CsNa$_{5}$Te$_{3}$ [#63] was studied in r²SCAN+rVV10, where its unit-cell volume equals 1201 Å³ and its number of formula units Z equals 4.